First-principles data

r²SCAN with HSE06 band edges predicts that Tm replacing Sr in K2SrP4O12 (I-4, #82) (remark: further charges may be stable) has a number of unpaired electrons outside 4f shells in charge state +1 of 0.00 and a number of unpaired electrons outside 4f shells in charge state 0 of 1.